We ran r²SCAN+rVV10 on LiBa4BiTe3 (space group Pnma, No. 62) and found that its ρ is 5.29 g/cm3, its energy above the convex hull of competing phases is 31 meV per atom and its cohesion energy is 4.00 eV per atom.
We ran r²SCAN+rVV10 on NaCl-type mercury polonide and found that its ρ is 11.41 g/cm3, its energy above the convex hull of competing phases is 56 meV per atom, its cohesion energy is 1.58 eV per atom and its total DOS at the Fermi energy is 0.60 per eV per atom. In experiments on it, the density is 11.1 g/cm³ (halite type).
When Sc5Hf3 (space group P-6m2, No. 187) is calculated with PBEsol, the ρ is 7.03 g/cm3, the energy above the convex hull of competing phases is 22 meV per atom and the total DOS at the Fermi energy is 1.52 per eV per atom.
When RhAsSe (space group P213, No. 198) is calculated with HSE06, the ρ is 8.175 g/cm3, the mean NN distance is 2.428 Å, the length of lattice vector a is 5.931 Å and the average distance from As to its 4 nearest neighbors is 2.442 Å. In experiments on RhAsSe (pyrite type, Pa-3), the density is 8.16 g/cm³ (298 K, X-ray density).
When In4HgS3 (space group P2/c, No. 13) is calculated with r2SCAN, the ρ is 6.604 g/cm3, the mean NN distance is 2.786 Å, the length of lattice vector a is 7.051 Å, the cell parameter along the b axis is 8.314 Å, the c-axis lattice parameter is 6.879 Å and the conventional-cell β is 109.5 deg.
We ran optB86b-vdW on Nb2CS2 (space group R-3m, No. 166) and found that its ρ is 5.48 g/cm3, its energy above the convex hull of competing phases is 9 meV per atom and its total DOS at the Fermi energy is 0.30 per eV per atom.
When β-molybdenum digermanide (space group I4/mmm, No. 139) is calculated with PBEsol, the ρ is 9.00 g/cm3, the energy above the convex hull of competing phases is 7 meV per atom and the total DOS at the Fermi energy is 0.21 per eV per atom. When it is measured, the density is 8.91 g/cm³ (β, MoSi2 type, calculated from X-ray cell).
We ran r2SCAN on Ca2MnO4 (space group I41/acd) and found that its ρ is 4.12 g/cm3 and its cohesion energy is 5.50 eV per atom. In experiments on Ca2MnO4 (K2NiF4 type, I4/mmm), the density is 4.067 g/cm³ (powder, 298 K, from measured lattice constants, X-ray density).
When Ir2ZnSn2 (space group Pmmn, No. 59) is calculated with PBEsol, the ρ is 12.68 g/cm3 and the total DOS at the Fermi energy is 0.449 per eV per atom.
We ran r²SCAN+rVV10 on Ni4HgSb12 (space group Im-3, No. 204) and found that its ρ is 8.10 g/cm3, its energy above the convex hull of competing phases is 16 meV per atom, its cohesion energy is 3.28 eV per atom and its total DOS at the Fermi energy is 0.55 per eV per atom.
We ran r2SCAN on Co18Pt6Cu3Si (space group P-3m1, No. 164) and found that its ρ is 12.15 g/cm3, its cohesion energy is 4.94 eV per atom and its total DOS at the Fermi energy is 0.51 per eV per atom.
When K2TiTeO6 (space group Fm-3m, No. 225) is calculated with r2SCAN, the ρ is 4.87 g/cm3, the energy above the convex hull of competing phases is 23 meV per atom and the cohesion energy is 4.66 eV per atom.
We ran r2SCAN on silver(I) selenate (space group Fd-3m, No. 227) and found that its ρ is 6.27 g/cm3, its energy above the convex hull of competing phases is 25 meV per atom and its cohesion energy is 3.32 eV per atom.
We ran r²SCAN+rVV10 on Sb0.5S0.31As0.19 glass (remark: a learned potential made the glass) and found that its mass density is 5.00 g/cm3.
When Ti2Ru8Zn3InGa2 (space group I4/mmm, No. 139) is calculated with r2SCAN, the ρ is 9.985 g/cm3, the mean NN distance is 2.607 Å, the length of lattice vector a is 6.075 Å, the c-axis lattice parameter is 12.21 Å and the ⟨dNN⟩ (Ru site, 14-fold coordination) is 2.810 Å.
When Ti3Nb2C3N2 (space group R-3m) is calculated with r2SCAN, the ρ is 6.31 g/cm3, the cohesion energy is 7.16 eV per atom and the total DOS at the Fermi energy is 0.354 per eV per atom.
When Fe3Al2Si (space group P63/mmc, No. 194) is calculated with r2SCAN, the ρ is 5.53 g/cm3.
When La12AgAl3 (space group P4/mmm, No. 123) is calculated with r2SCAN, the ρ is 6.21 g/cm3.
When Ba3InRh2O9 (space group P63/mmc, No. 194) is calculated with r2SCAN (remark: elastically unstable), the ρ is 6.88 g/cm3.
When Sb3AsO4F4 (space group P1, No. 1) is calculated with rVV10, the ρ is 4.783 g/cm3, the mean NN distance is 1.967 Å, the length of lattice vector a is 5.839 Å, the cell parameter along the b axis is 6.003 Å, the c-axis lattice parameter is 6.548 Å and the average distance from As to its 3 nearest neighbors is 1.846 Å.
When Ca7PtSn16O32 (space group P1, No. 1) is calculated with r2SCAN, the ρ is 5.61 g/cm3, the energy above the convex hull of competing phases is 170 meV per atom and the cohesion energy is 4.88 eV per atom.
We ran PBEsol on molybdenum monocarbide (space group P63/mmc, No. 194) and found that its ρ is 8.742 g/cm3, its mean NN distance is 2.190 Å, its length of lattice vector a is 2.887 Å, its c-axis lattice parameter is 5.681 Å and its ⟨dNN⟩ (C site, 6-fold coordination) is 2.190 Å. As measured, MoC (phase not stated) has a density of 9.15 g/cm³ (calculated from X-ray cell).
We ran HSE06 on Mg3CdO4 (space group Cmmm, No. 65) and found that its ρ is 5.014 g/cm3, its mean NN distance is 2.133 Å, its length of lattice vector a is 6.178 Å, its cell parameter along the b axis is 8.710 Å, its c-axis lattice parameter is 3.069 Å and its ⟨dNN⟩ (Cd site, 6-fold coordination) is 2.268 Å.
We ran r²SCAN+rVV10 on amorphous Si61La34Al5 oxynitride with 19% N (remark: a learned potential made the glass) and found that its mass density is 4.19 g/cm3.
When BaLu2O4 (space group Pnma) is calculated with r2SCAN, the ρ is 8.82 g/cm3, the energy above the convex hull of competing phases is -1 meV per atom and the cohesion energy is 6.73 eV per atom.
When BaWN3 (space group P21/c) is calculated with r2SCAN, the ρ is 7.19 g/cm3, the energy above the convex hull of competing phases is 37 meV per atom and the cohesion energy is 5.67 eV per atom.
We ran r²SCAN+rVV10 on In0.82Si0.18O1.59 glass (remark: a learned potential made the glass) and found that its mass density is 6.08 g/cm3.
When AlSbTe (space group Pnma, No. 62) is calculated with r²SCAN+rVV10, the ρ is 4.78 g/cm3, the energy above the convex hull of competing phases is 29 meV per atom and the cohesion energy is 3.33 eV per atom.
We ran r2SCAN on Co7Pt6 (space group R-3m, No. 166) and found that its ρ is 15.48 g/cm3, its energy above the convex hull of competing phases is 40 meV per atom, its cohesion energy is 5.26 eV per atom and its total DOS at the Fermi energy is 0.74 per eV per atom.
When Sc3MgCo8 (space group R3m, No. 160) is calculated with r2SCAN, the ρ is 6.42 g/cm3.
When CaRu2O5 (space group Pnma, No. 62) is calculated with r2SCAN, the ρ is 6.22 g/cm3, the energy above the convex hull of competing phases is 59 meV per atom and the cohesion energy is 5.30 eV per atom.
When V2Ru3Sb (space group P-3m1, No. 164) is calculated with PBEsol, the ρ is 10.27 g/cm3, the energy above the convex hull of competing phases is 128 meV per atom and the total DOS at the Fermi energy is 1.35 per eV per atom.